First-principles data

NiRhAl2 (P3m1) by HSE12+SOC → unit cell volume 54.17 Å³, number of atoms in the cell 4
NaSrNbVO6 (Fdd2) by r²SCAN → unit cell volume (160 atoms) 1902 Å³